Computed values

DFT (PBEsol) predicts that SiGe(100) surface (space group Pmma, orthorhombic) (3.9 Å layer with hydrogen surface passivation) has a z_max − z_min of the non-H nuclei in the slab of 1.933 angstrom and a d_min (non-H atoms only) of 2.338 angstrom.